First-principles data

DFT (PBE) run on Si2TiV (Pmmm) finished: cell volume (Z = 1) = 55.18 Å³, volume per atom = 13.79 Å³
DFT (PBE) run on CdMgO4Zn2 (Amm2) finished: cell volume (16 atoms) = 226.0 Å³, volume per atom = 14.12 Å³
r²SCAN+D3(BJ) run on magnesium nitride (Mg3N2) (R-3c) finished: cell volume (hexagonal axes) = 352.8 Å³, number of atoms in the cell = 30
r²SCAN+rVV10 run on F6ThTl2 (P-62m) finished: cell volume (Z = 1) = 153.5 Å³
r²SCAN+rVV10 run on SrCaZnBi2 (Cmc21) finished: cell volume (Z = 4) = 616.2 Å³
rSCAN run on ordered Hf0.25Zr0.75C (Pm-3m) finished: cell volume (8 atoms) = 102.9 Å³
r²SCAN+D3(BJ) run on AlInSSe (Pm) finished: cell volume = 205.0 Å³, number of formula units Z = 2
SevenNet-0 (machine-learned potential) run on La3SO3 (R-3) finished: cell volume (hexagonal axes, 42 atoms) = 898.2 Å³, volume per atom = 21.39 Å³
DFT-LDA run on tungsten aluminum boride (WAlB) (Cmcm) finished: cell volume (12 atoms) = 135.9 Å³
DFT (PBEsol) run on B4Cr2Mn (Immm) finished: cell volume = 108.7 Å³, number of formula units Z = 2
r2SCAN meta-GGA run on CdCsH4Rb (Cmcm) finished: cell volume = 663.9 Å³, number of atoms in the cell = 28, volume per atom = 23.71 Å³
rSCAN run on Rb2NbI6 (Fm-3m) finished: cell volume = 1520 Å³, number of formula units Z = 4
DFT (PBEsol) run on Mn2Se4Zn (Fd-3m) finished: cell volume (56 atoms) = 1142 Å³
r²SCAN+rVV10 run on Tl4HgSeS2 (Ibam) finished: cell volume = 876.5 Å³, number of formula units Z = 4, volume per atom = 27.39 Å³
MACE-MPA-0 (machine-learned potential) run on SrPbTi2O6 (I4mm) finished: cell volume = 254.4 Å³, number of formula units Z = 2, volume per atom = 12.72 Å³
r2SCAN meta-GGA run on NTi2Zn (Cmcm) finished: cell volume (Z = 4) = 202.1 Å³
r²SCAN+U run on Li3Mn4O8 (P4_32_12) finished: cell volume = 578.4 Å³, number of formula units Z = 4, volume per atom = 9.640 Å³
optB88-vdW run on cubic cadmium selenide (F-43m) finished: cell volume = 239.9 Å³, number of atoms in the cell = 8
PET-MAD-S 1.6 (machine-learned potential) run on Se3Te (R-3c) finished: cell volume (hexagonal axes, Z = 6) = 599.8 Å³
DFT (PBEsol) run on Y2AsBi (P4/mmm) finished: cell volume (4 atoms) = 108.5 Å³, volume per atom = 27.13 Å³
SevenNet-l3i5 (machine-learned potential) run on bismuth nickelate (BiNiO3) (R-3c) finished: cell volume (hexagonal axes) = 341.0 Å³, number of formula units Z = 6
r2SCAN meta-GGA run on CuF9K3Li2 (P-3m1) finished: cell volume = 185.7 Å³, number of formula units Z = 1
EAM (force field) run on TaTi2W5 (P4_2/mmc) finished: cell volume (Z = 2) = 263.6 Å³
r2SCAN meta-GGA run on BaCo3O6Sr2 (C2) finished: cell volume (Z = 2) = 375.1 Å³
MACE-MPA-0 (machine-learned potential) run on PtTa5 (P2/m) finished: cell volume (6 atoms) = 106.8 Å³, volume per atom = 17.81 Å³
DFT (PBE) run on CuMo2S6Ta (P6_3/mcm) finished: cell volume (Z = 2) = 347.6 Å³
r2SCAN meta-GGA run on copper selenite (CuSeO3) (P-1) finished: cell volume (30 atoms) = 406.2 Å³
DFT (PBEsol) run on half-Heusler lanthanum platinum bismuthide finished: cell volume = 323.6 Å³, number of atoms in the cell = 12, volume per atom = 26.97 Å³
revPBE run on Cr3N4Nb (P4/mmm) finished: cell volume = 78.01 Å³, number of formula units Z = 1
r2SCAN meta-GGA run on As3Ca3Zr2 (I4/mmm) finished: cell volume (16 atoms) = 404.0 Å³
DFT (PBEsol) run on B2Co3V (P6/mmm) finished: cell volume = 55.48 Å³, number of atoms in the cell = 6
RPBE run on AgInSe2 (I4/mcm) finished: cell volume (16 atoms) = 415.4 Å³, volume per atom = 25.96 Å³